Formula	Symmetry	Functional	Result
YNiIn2	Cmcm	SOGGA	cell volume 317.9 Å³; number of formula units Z 4; volume per atom 19.87 Å³
RbKPtCl6	F-43m	PBEsol	cell volume 941.2 Å³; number of atoms in the cell 36; volume per atom 26.14 Å³
As4BeCdPbSn	I-4	MACE-MPA-0 (machine-learned potential)	cell volume (Z = 2) 422.9 Å³
PbS2Sn	R-3m	SCAN0	cell volume (hexagonal axes, Z = 3) 304.9 Å³
InGaP2	P3m1	r²SCAN+rVV10	cell volume (4 atoms) 90.96 Å³
Mn2O8SSe	Amm2	CHGNet 0.3.0 (machine-learned potential)	cell volume 318.8 Å³; number of formula units Z 2; volume per atom 13.28 Å³
Mo2PtRh	Cmmm	PBEsol	cell volume 116.7 Å³; number of atoms in the cell 8
CuIn2IrMg4	P-6m2	SG4	cell volume (Z = 1) 152.9 Å³
Rh3TlB	Pm-3m	r2SCAN	cell volume 71.10 Å³; number of atoms in the cell 5; volume per atom 14.22 Å³
LiBC	P63/mmc	HSE06+D3	cell volume 43.32 Å³; number of atoms in the cell 6
CsInS2	C2/c	r2SCAN	cell volume 2074 Å³; number of formula units Z 16; volume per atom 32.40 Å³
Ag3BrSe3Te	R3m	r2SCAN	cell volume (hexagonal axes, 24 atoms) 685.5 Å³; volume per atom 28.56 Å³
Fe5Ga	Cmmm	r2SCAN	cell volume (12 atoms) 145.0 Å³
CuMg	Pm-3m	EAM (force field)	cell volume 34.37 Å³; number of formula units Z 1
BiO12Pb3V3	Cc	LDA	cell volume 1180 Å³; number of atoms in the cell 76
Cd2HgTe3	P3m1	PBEsol	cell volume 205.7 Å³; number of formula units Z 1